- MnGeTe2 (R-3m): r²SCAN+rVV10 ρ 6.27 g/cm^3, E_coh per atom 3.39 eV/atom
- URh2O6 (#162): r²SCAN ρ 8.55 g/cm^3, signed distance to the hull of all other phases (positive above) 51 meV atom⁻¹, E_coh per atom 5.65 eV/atom
- LuBi(BO3)2 (P312): r²SCAN ρ 6.82 g/cm^3, E_coh per atom 6.23 eV/atom
- CuGeS2 (#12): r²SCAN ρ 4.04 g/cm^3, signed distance to the hull of all other phases (positive above) 106 meV atom⁻¹, DOS(EF) 0.12 per eV per atom
- Pt2Ti (#65): GGA-PBEsol ρ 16.28 g/cm^3, average nearest-neighbor distance ⟨dNN⟩ 2.717 Å, lattice constant a 3.910 Å, cell parameter along the b axis 11.83 Å, cell length c 3.863 Å, average Pt-site bond length (12 nearest neighbors) 2.760 Å
- La6LiSb (#225): GGA-PBEsol ρ 6.60 g/cm^3, DOS(EF) 1.36 per eV per atom
- Rb2CaTa2O7 (I4/mmm): r²SCAN+rVV10 ρ 6.48 g/cm^3, signed distance to the hull of all other phases (positive above) -19 meV atom⁻¹, E_coh per atom 6.37 eV/atom
- MoCrSb2O6 (#146): r²SCAN ρ 5.10 g/cm^3, signed distance to the hull of all other phases (positive above) 101 meV atom⁻¹, E_coh per atom 4.85 eV/atom
- KNaO2 (I4122): r²SCAN ρ 2.11 g/cm^3, E_coh per atom 2.83 eV/atom
- YKO2 (#166): r²SCAN+rVV10 ρ 4.20 g/cm^3, signed distance to the hull of all other phases (positive above) -154 meV atom⁻¹, E_coh per atom 5.81 eV/atom
- BiCdNa (#216): r²SCAN ρ 6.61 g/cm^3, E_coh per atom 1.78 eV/atom, DOS(EF) 0.011 per eV per atom
- VO5As (#85): r²SCAN+rVV10 ρ 4.17 g/cm^3, signed distance to the hull of all other phases (positive above) 8 meV atom⁻¹, E_coh per atom 5.07 eV/atom
- Ru3LaC (#221): GGA-PBE ρ 10.00 g/cm^3, signed distance to the hull of all other phases (positive above) 112 meV atom⁻¹, E_coh per atom 6.49 eV/atom, DOS(EF) 0.55 per eV per atom
- Cu2ZrS3 (P-3m1): r²SCAN ρ 4.69 g/cm^3, signed distance to the hull of all other phases (positive above) 98 meV atom⁻¹, E_coh per atom 4.66 eV/atom, DOS(EF) 0.39 per eV per atom
- YCo6 (I4/mmm): r²SCAN ρ 8.14 g/cm^3, signed distance to the hull of all other phases (positive above) 100 meV atom⁻¹, E_coh per atom 4.63 eV/atom, DOS(EF) 0.71 per eV per atom
- YInAl2 (P4/mmm): r²SCAN ρ 5.12 g/cm^3, signed distance to the hull of all other phases (positive above) 65 meV atom⁻¹, DOS(EF) 0.37 per eV per atom
- Cd2PI (Pmc21): r²SCAN ρ 4.98 g/cm^3, signed distance to the hull of all other phases (positive above) 5 meV atom⁻¹, E_coh per atom 2.09 eV/atom
- Zn6NbTi (#225): r²SCAN ρ 7.49 g/cm^3, signed distance to the hull of all other phases (positive above) -4 meV atom⁻¹, E_coh per atom 2.71 eV/atom, DOS(EF) 0.35 per eV per atom
- TiMgSrO4 (#62): r²SCAN ρ 4.35 g/cm^3, signed distance to the hull of all other phases (positive above) 192 meV atom⁻¹, E_coh per atom 5.92 eV/atom
- K2HBr5 (#69): r²SCAN+rVV10 ρ 3.28 g/cm^3, E_coh per atom 2.50 eV/atom
- V2RuFe3O12 (#9): r²SCAN+U ρ 5.01 g/cm^3, signed distance to the hull of all other phases (positive above) 45 meV atom⁻¹
- Ca4EuO5 (I4/m): r²SCAN ρ 4.54 g/cm^3, signed distance to the hull of all other phases (positive above) 33 meV atom⁻¹, E_coh per atom 5.62 eV/atom, DOS(EF) 0.16 per eV per atom
- LuPd2Zn (Fm-3m): GGA-PBE ρ 10.75 g/cm^3, signed distance to the hull of all other phases (positive above) 17 meV atom⁻¹, E_coh per atom 3.92 eV/atom, DOS(EF) 0.52 per eV per atom
- ZnNiSc2 (#225): r²SCAN ρ 5.24 g/cm^3, signed distance to the hull of all other phases (positive above) 28 meV atom⁻¹, E_coh per atom 3.96 eV/atom, DOS(EF) 0.59 per eV per atom
- Ti9N (P6322): r²SCAN ρ 4.63 g/cm^3, signed distance to the hull of all other phases (positive above) 22 meV atom⁻¹, E_coh per atom 5.11 eV/atom, DOS(EF) 0.82 per eV per atom
- Pd2CuK2O4 (#8): r²SCAN ρ 5.72 g/cm^3, signed distance to the hull of all other phases (positive above) 58 meV atom⁻¹, E_coh per atom 3.73 eV/atom
- CrCaF5 (#15): r²SCAN ρ 3.15 g/cm^3, signed distance to the hull of all other phases (positive above) 7 meV atom⁻¹, E_coh per atom 5.01 eV/atom
- AuCN (#183): r²SCAN+rVV10 ρ 7.62 g/cm^3, signed distance to the hull of all other phases (positive above) 396 meV atom⁻¹, E_coh per atom 5.06 eV/atom; vs observed: density 7.12 g/cm³ (298 K)
- Rb2CuCrCl6 (Fm-3m): GGA-PBE ρ 3.41 g/cm^3, signed distance to the hull of all other phases (positive above) 53 meV atom⁻¹, E_coh per atom 3.13 eV/atom
- Ir2La5 (#15): GGA-PBE ρ 8.34 g/cm^3, signed distance to the hull of all other phases (positive above) -1 meV atom⁻¹, E_coh per atom 5.66 eV/atom, DOS(EF) 1.16 per eV per atom
- In4Lu (#65): r²SCAN ρ 8.70 g/cm^3, signed distance to the hull of all other phases (positive above) 35 meV atom⁻¹, E_coh per atom 3.09 eV/atom, DOS(EF) 0.38 per eV per atom
- PbRa3O (#221): r²SCAN ρ 8.18 g/cm^3, signed distance to the hull of all other phases (positive above) -34 meV atom⁻¹, E_coh per atom 3.42 eV/atom, DOS(EF) 0.02 per eV per atom